DFT results

formula & symmetry & functional & result \\
\hline
CoNi$_2$Si$_6$ & Immm & GFN1-xTB (tight binding) & cell volume (18 atoms) 259.1 Å³ \\
HfTaW2Si4C8 & Cm & PET-OMAD-S (machine-learned potential) & cell volume 384.1 Å³; number of atoms in the cell 32 \\
Ca$_2$Tl$_5$Sb & P4/mmm & r2SCAN meta-GGA & cell volume 227.4 Å³; number of formula units Z 1 \\
Th$_2$HfZr$_3$Se$_6$S$_6$ & Pm & r²SCAN+rVV10 & cell volume 475.6 Å³; number of atoms in the cell 18 \\
Cs$_3$NaF$_4$ & Pm$\bar{3}$m & DFT (PBE) & cell volume 207.3 Å³; number of formula units Z 1 \\
NaCl-type SrTe & - & MS2 & cell volume 300.0 Å³; number of formula units Z 4 \\
TlSr$_2$Ta$_3$O$_{11}$ & P6$_3$/m & HSE06 hybrid DFT & cell volume (34 atoms) 430.1 Å³; volume per atom 12.65 Å³ \\
VPbO2 & R-3m & r2SCAN meta-GGA & cell volume (hexagonal axes, Z = 3) 173.8 Å³ \\
Li2NbBiO6 & R-3 & MACE-MPA-0 (machine-learned potential) & cell volume (hexagonal axes) 357.0 Å³; number of atoms in the cell 30 \\
ZrAgZn$_4$ & F$\bar{4}$3m & vdW-DF3-opt2 & cell volume 379.0 Å³; number of formula units Z 4; volume per atom 15.79 Å³ \\
Ge$_2$Bi$_2$Te$_5$ & Cm & MACE-MPA-0 (machine-learned potential) & cell volume 607.3 Å³; number of formula units Z 2; volume per atom 33.74 Å³ \\
La$_2$AuCoSb$_4$ & P$\bar{4}$m2 & DFT-LDA & cell volume (8 atoms) 192.1 Å³ \\
NiAlSi & F$\bar{4}$3m & r2SCAN meta-GGA & cell volume (Z = 4) 164.5 Å³ \\
In3Ga4SbAs6 & Cm & DFT (PBEsol) & cell volume (28 atoms) 721.0 Å³ \\
Hf$_5$SnSe$_{12}$ & F222 & HSE06 hybrid DFT & cell volume 1899 Å³; number of atoms in the cell 72; volume per atom 26.37 Å³ \\
RbKPbBr$_4$ & I4mm & r²SCAN+rVV10 & cell volume (Z = 2) 575.3 Å³; volume per atom 41.09 Å³ \\
VMnAl & I4mm & TM & cell volume (Z = 2) 75.48 Å³ \\
Hf3W3Mo2N8 & Pm & PET-OMat-S (machine-learned potential) & cell volume 172.9 Å³; number of formula units Z 1 \\
GaAlAs$_2$ & Pmn2$_1$ & GFN1-xTB (tight binding) & cell volume (8 atoms) 182.4 Å³ \\
Ce$_2$CoIr$_3$B$_4$C$_2$ & C222 & SG4 & cell volume 288.6 Å³; number of atoms in the cell 24 \\
NbPt$_2$Te$_6$ & C2/m & PBE+D3(BJ) & cell volume (Z = 2) 457.9 Å³ \\
RbBiHf$_2$O$_6$ & Cm & HSEsol & cell volume (20 atoms) 281.4 Å³; volume per atom 14.07 Å³ \\
NaZnN & F$\bar{4}$3m & WC & cell volume 146.8 Å³; number of atoms in the cell 12 \\
NdTeI & Pmmn & DFT (PBE) & cell volume (Z = 2) 284.2 Å³ \\
gray As & - & r²SCAN+D3(BJ) & cell volume (hexagonal axes) 130.0 Å³; number of atoms in the cell 6 \\
BiRuS & P2$_1$/c & r²SCAN+rVV10 & cell volume (Z = 4) 234.2 Å³ \\
CdHg$_2$S$_3$ & I$\bar{4}$m2 & PET-OMAD-S (machine-learned potential) & cell volume 301.4 Å³; number of atoms in the cell 12 \\
TiV2N & P4/nmm & r2SCAN meta-GGA & cell volume 92.96 Å³; number of atoms in the cell 8; volume per atom 11.62 Å³ \\
Ga$_2$Te$_3$ & Cc & HSE06 hybrid DFT & cell volume 641.7 Å³; number of formula units Z 4; volume per atom 32.09 Å³ \\
ε-MoO$_3$ & - & r²SCAN+D4 & cell volume 100.5 Å³; number of formula units Z 2 \\
Hf$_2$PdN & P6$_3$/mmc & DFT (PBEsol) & cell volume (Z = 2) 119.0 Å³; volume per atom 14.88 Å³ \\
TiC$_2$O$_6$ & C222 & DFT (PBE) & cell volume (Z = 2) 209.2 Å³ \\